Computed values

When Zn$_4$InGaO$_7$ [P6$_3$/mmc] is calculated with r2SCAN, the 300 K bulk modulus is 159 GPa, the heat capacity C$_p$ at 300 K is 259 J/(mol K) and the specific heat (300 K) is 0.463 kJ/(kg K).